r²SCAN shifted to the HSE06 gap predicts that praseodymium formate (Pr(HCO2)3) (space group No. 160) has a long-wavelength limit of the optical refractive index n∞ of 1.69, an ε∞ of 2.87, an index of refraction at 589 nm of 1.71, a Δn(λ → ∞) of 0.014, a birefringence at 589 nm of 0.018 and a Vd of 53.
r2SCAN predicts that Mg2Pd5Au (space group No. 55) has a reflectance at 450 nm of 58 %, a reflectance at 550 nm of 55 %, a reflectance at 633 nm of 57 % and a reflectance at 650 nm of 57 %.
r2SCAN gives Ca3Pt2Ga9 (space group Immm) an average Ca Bader charge of 1.37 e, an average Pt Bader charge of -1.34 e and an average Ga Bader charge of -0.16 e.
r²SCAN+rVV10 gives amorphous Si91B9 oxynitride with 71% N (remark: a learned potential made the glass) a density (d) of 2.857 g cm⁻³, a Young's modulus (Y) of 204.392 GPa, an average coordination number of the cations of 3.930, a mean bond length of 1.698 angstrom and a formation energy per atom of -1.505 eV/atom.
r²SCAN+rVV10 shifted to the HSE06 gap predicts that C13H24ClNO (space group P-1) has a direct absorption edge (α = 1 μm⁻¹) of 5.23 eV, a calculated energy difference ΔE (absorption onset minus band gap) of 0.04 eV, a direct absorption edge (α = 10 μm⁻¹) of 5.85 eV, a direct absorption coefficient at 589 nm of 0.00 per μm and a limiting efficiency of a 0.5-micrometre-thick solar cell based on the direct absorption spectrum of 0.0 %.
r²SCAN+U predicts that La3TiO6 (space group No. 36) has an electron effective mass me* along the a direction of 1.2 mₑ, an effective mass of electrons along the crystallographic b axis of 2.4 mₑ and a me* along c of 3.9 mₑ.
r²SCAN+rVV10 gives Bi2GeS4 (space group No. 166) an energy separation ΔE to the next valence band of 0.60 eV.
r²SCAN+rVV10 shifted to the HSE06 gap predicts that C16H28Mg3N2O24 (space group No. 2) has a direct absorption edge (α = 1 μm⁻¹) of 4.48 eV, a calculated energy difference ΔE (absorption onset minus band gap) of 0.00 eV, a direct absorption edge (α = 10 μm⁻¹) of 4.85 eV, a direct absorption coefficient at 589 nm of 0.00 per μm and a limiting efficiency of a 0.5-micrometre-thick solar cell based on the direct absorption spectrum of 0.0 %.
r²SCAN+rVV10 predicts that GaPaCl5 (space group No. 15) has an electric field gradient (EFG) Vzz at gallium nuclei of -1.65 ×10²¹ V/m², a (Vxx − Vyy)/Vzz at the Ga site of 0.14, a Ga quadrupolar coupling magnitude of 6.83 MHz and a highest nuclear quadrupole resonance frequency of gallium of 3.43 MHz.
RPA+ on r²SCAN's orbitals gives He_i migration in zinc-blende gallium phosphide (neutral charge state) a three-dimensional diffusion barrier of 0.78 eV.
r2SCAN gives CaPbAc2O6 (space group No. 14) an electric field gradient (EFG) Vzz at calcium nuclei of 0.56 ×10²¹ V/m², a (Vxx − Vyy)/Vzz at the Ca site of 0.43, a Ca quadrupolar coupling magnitude of 0.548 MHz, a highest nuclear quadrupole resonance frequency of calcium of 0.115 MHz, an electric field gradient (EFG) Vzz at lead nuclei of -5.22 ×10²¹ V/m² and a (Vxx − Vyy)/Vzz at the Pb site of 0.92.
r2SCAN gives DyMoO4F (space group No. 14) (T = 600 K) a lattice thermal conductivity (kL) of 1.5 W/m-K, a phonon thermal conductivity of the isotopically pure crystal of 1.5 W/m-K, a lattice thermal conductivity at a grain size of 100 nm of 1.3 W/m-K, a phonon thermal diffusivity of 0.54 mm²/s, an isochoric volumetric heat capacity of 2.73 MJ/(m³ K) and a heat-capacity-weighted anharmonic linewidth-to-frequency ratio in percent of 6.4.
HSE06 gives B2Al5P7 (space group No. 160) a calculated energy band gap of 1.80 eV.
HSE06 gives F on O's site in Ba3ZnPtO6 (space group R-3c) a donor level (+/0) above Ev of 2.06 eV, a donor level (+/0) below Ec of 2.25 eV, an acceptor level (0/−) above Ev of 2.39 eV and an acceptor level (0/−) below Ec of 1.93 eV.
r2SCAN predicts that ScGa2AlO6 (space group No. 15) has a static dielectric constant κ of 11.5.
MACE-MPA-0 (machine-learned potential) gives TaTiAl10 (space group No. 148) (ε_biax = -1.5% in the (11-20) plane, all other strains zero) an E_strain of 6.985 meV/atom and an average in-plane stress (tensile positive) of -4.967 GPa.
r²SCAN+rVV10 predicts that RbHg2F8 (space group No. 12) has a DOS at EF of 0.77 per eV per atom.
HSE06 gives the Gd_Ta defect in amorphous Ta28.57O71.43 (mean of the individual site values) (remark: this method missed its lab check; a learned potential made the glass; only 3 of 6 sites gave a value) an unrelaxed charge transition level from E_VBM, -2 → -1 in the -2 geometry of 0.34 eV and an energy separation from the vertical -2 → -1 level up to the conduction band edge of 4.59 eV.
r2SCAN gives the GaAl7O12 (01-12) surface (space group No. 148) (outermost layer half a plane of O, subsurface 4 O and GaAl3) a height of occupied surface states above the valence-band maximum (VBM) of 2.10 eV, an unoccupied surface-state position below the conduction band edge of 1.30 eV and an average surface stress (fxx + fyy)/2 (positive in tension) of 2.1 N/m.
r²SCAN+rVV10 predicts that CsTlAg2I4 (space group No. 23) has a hole effective mass along the b axis of 0.59 mₑ, a mh* (∥ a) of 0.71 mₑ and a c-axis hole effective mass of 1.9 mₑ.
HSE06+D3 predicts that a 2D sheet of strontium hydride iodide (SrHI) (space group No. 129) (number of layers: 1) has an E_vac − E_CBM of 2.21 eV.
HSE06 predicts that the (S_Si–Pt_Si) defect complex in silicon-I has a metastable double acceptor level (−/2−) above Ev of 0.80 eV and a metastable double acceptor level (−/2−) below Ec of 0.34 eV.
r2SCAN predicts that MoPd2Zn (space group No. 123) has a bandwidth of hyperbolic dispersion of 0.00 eV and an average interband dielectric loss factor ε″ over the 800–2500 nm band of 64.
HSE06 gives Ag4SnBi (space group P4/mmm) a V/N of 21.1 Å3/atom.